DFT results

| compound | symmetry | functional | plasma energy [eV] | r.m.s. Fermi speed [×10⁵ m/s] | ρ·λ [×10⁻¹⁶ Ω m²] | minimum plasma frequency [eV] | largest principal plasma frequency [eV] | ρ × λ (best axis) [×10⁻¹⁶ Ω m²] |
|---|---|---|---|---|---|---|---|---|
| Hf2Fe3Pt | P63/mmc | r2SCAN | 2.03 | 2.69 | 36.3 | 1.90 | 2.09 | 34.0 |